DFT results

* HfTaZn4 in F-43m: r2SCAN reflectance (450 nm) 44 %, reflectance (550 nm) 49 %, reflectance (633 nm) 52 %, reflectance (650 nm) 53 %